According to GFN1-xTB (tight binding), ordered Sn0.2Si0.8 in Imma, orthorhombic has a volume of the unit cell (20 atoms) of 474.5 Å³ and a volume per atom of 23.72 Å³.
At the r²SCAN+rVV10 level, Au3InBi2 in Cmcm shows a cell volume (Z = 4) of 580.8 Å³.